First-principles data

Crystal, Symmetry, Case, Method, Remark, Result
AsCu4KS4, No. 4, "Ge replacing As, in the growth environment that most promotes this defect", r2SCAN with HSE06 band edges, further charges may be stable, "E_f(q = -1, EF = E_VBM) 1.58 eV"
CuDy3GeSe7, No. 173, "Al replacing Ge, in the growth environment that most promotes this defect", r2SCAN with HSE06 band edges, further charges may be stable, "E_f(q = 0, EF = E_VBM) 1.01 eV; E_f(q = -1, EF = E_VBM) 1.25 eV"
Ba4Ga2O7, No. 14, "Ga vacancy, 4e site at (0.07, 0.07, 0.2), most favorable growth conditions for the defect", r2SCAN with HSE06 band edges, -, "E_f(q = +3, EF = E_VBM) -0.41 eV; E_f(q = +2, EF = E_VBM) 0.00 eV; E_f(q = +1, EF = E_VBM) 0.96 eV; E_f(q = 0, EF = E_VBM) 2.47 eV; E_f(q = -1, EF = E_VBM) 4.08 eV; E_f(q = -2, EF = E_VBM) 6.67 eV"
Al2Cu2Se3Te, No. 5, "interstitial H, in the growth environment that most promotes this defect", r2SCAN with HSE06 band edges, -, "E_f(q = +1, EF = E_VBM) 1.09 eV; E_f(q = 0, EF = E_VBM) 1.82 eV; E_f(q = -1, EF = E_VBM) 2.69 eV"